Calculated properties

We ran a photovoltaic cell's simulation (drift-diffusion, with HSE06's gap and AMSET on r2SCAN's bands) on orthorhombic MgZn2Se3 in No. 44 (light: 450, lifetime: 1, gap: HSE06, bands: semilocal) and found that its ηPV (450 nm laser illumination) is 64.8 %, its open-circuit voltage under 450 nm laser illumination is 2.18 V, its short-circuit responsivity under a 450 nm laser is 349 mA/W and its fill factor under 450 nm laser illumination is 85 %.